Simulation summary

r2SCAN predicts that Sc3Ge (P63/mmc) has a highest magnetic moment on any atom of 0.55 μ_B, a μ_0M of 0.33 T, an unsigned degree of spin polarisation at E_F of 34 % and a FM stabilisation energy against the most favourable competing order of 22 meV per magnetic atom.
r2SCAN predicts that the (001) surface of CaYCuSe2S (Cmcm) (ending in half a plane of CaCuS over Se, from the bulk band edges) has a surface EA of 3.62 eV.
r2SCAN gives Cs2Au3Tl (Pmma) an interband contribution to ε_2 at 0.5 eV of 18, an interband contribution to ε_2 at 0.75 eV of 16, an interband contribution to ε_2 at 1 eV of 16, an interband contribution to ε_2 at 1.25 eV of 15, an interband contribution to ε_2 at 1.5 eV of 17 and an interband contribution to ε_2 at 2 eV of 17.
r2SCAN gives the (110) surface of NbNi4Rh (F-43m) (ending in NbNi2Rh over 2 Ni) an E_vac − E_F of 4.46 eV.